## Cu5NiAl2 [Pn-3m]
PET-OMat-S (machine-learned potential) results
volume of the conventional unit cell (16 atoms): 194.8 Å³